Q: What does r2SCAN give for CaZn3Al2 (P6/mmm)?
A: The worst-axis ρ0λ is 15.0 ×10⁻¹⁶ Ω m².

Task: estimate the r2SCAN result for Zr2RhSi (Amm2).
Answer: worst-axis ρ0λ 17.8 ×10⁻¹⁶ Ω m²